Computed values

We ran r²SCAN+U on triclinic Ni₂IrO₅ (No. 2) and found that its unit cell volume is 182.9 Å³ and its number of atoms in the cell is 16.
When cubic MnRh₂Ga (No. 225) is calculated with PBEsol, the volume of the conventional unit cell (Z = 4) is 212.6 Å³.
When kesterite-type Cu₂ZnSnS₄ is calculated with PET-OMat-S (machine-learned potential), the cell volume (Z = 2) is 325.5 Å³.
When cubic SrSnF₆ (No. 225) is calculated with PBEsol, the unit cell volume (Z = 4) is 667.9 Å³.
We ran PBEsol on Lu2Pt8GaSb (R3m) and found that its unit cell volume (hexagonal axes, 36 atoms) is 633.9 Å³.
We ran r2SCAN on YInS3 (R-3) and found that its cell volume V (hexagonal axes, 30 atoms) is 714.0 Å³.
When euclase (BeAlSiO₄(OH)) is calculated with r2SCAN, the cell volume V (36 atoms) is 312.1 Å³.
When Mo5N6 (P63/mcm) is calculated with r2SCAN, the volume of the conventional unit cell is 229.2 Å³, the number of atoms in the cell is 22 and the volume per atom is 10.42 Å³.
We ran LDA on rhombohedral MgCd₃S₄ (No. 160) and found that its unit cell volume (hexagonal axes) is 565.1 Å³, its number of formula units Z is 3 and its volume per atom is 23.54 Å³.
We ran r2SCAN on orthorhombic TiV₂S₄ (No. 53) and found that its unit cell volume (14 atoms) is 234.4 Å³.
We ran HISS on rhombohedral Al₁₃C₂ (No. 166) and found that its unit cell volume (hexagonal axes, Z = 3) is 922.3 Å³.
We ran vdW-DF-C09 on MoP (P-6m2) and found that its conventional cell volume (2 atoms) is 28.73 Å³.
When orthorhombic Ga₂Te₅ (No. 36) is calculated with r²SCAN+D3(BJ), the conventional cell volume is 907.6 Å³ and the number of formula units Z is 4.
We ran PBEsol on PbGe5Si2 (Pmm2) and found that its unit cell volume (8 atoms) is 191.2 Å³.
We ran r2SCAN on Sc3O5 (C2/c) and found that its cell volume is 1519 Å³, its number of formula units Z is 16 and its volume per atom is 11.87 Å³.
When tetragonal Ru₂SiO₇ (No. 119) is calculated with r²SCAN+rVV10, the cell volume V (20 atoms) is 224.4 Å³.
When tetragonal Tl₂BiOF₅ (No. 107) is calculated with r2SCAN, the unit-cell volume (18 atoms) is 347.6 Å³.
We ran r2SCAN on monoclinic Ca₃Ga₂Al₄ (No. 12) and found that its cell volume is 407.9 Å³ and its number of atoms in the cell is 18.
When CsCl-type RhIn is calculated with BEEF-vdW, the volume of the unit cell (Z = 1) is 34.50 Å³ and the volume per atom is 17.25 Å³.
When monoclinic HfZr₂N₃ (No. 12) is calculated with PBEsol, the cell volume V is 279.6 Å³, the number of formula units Z is 4 and the volume per atom is 11.65 Å³.
When marcasite-type RuSb₂ is calculated with PBEsol, the unit cell volume (6 atoms) is 126.0 Å³.
We ran PBEsol on C15 ZrMo2 (Fd-3m) and found that its conventional cell volume (Z = 8) is 427.4 Å³.
We ran r²SCAN+D3(BJ)-ATM on monoclinic Ca₃PF₃ (No. 11) and found that its conventional cell volume is 284.9 Å³, its number of formula units Z is 2 and its volume per atom is 20.35 Å³.
We ran MS0 on trigonal Nb₃CrAl₂B₂ (No. 156) and found that its volume of the conventional unit cell is 113.8 Å³ and its number of atoms in the cell is 8.